When Zn2MgO3 in Cc is calculated with r2SCAN, the static dielectric constant ε_0 is 7.6.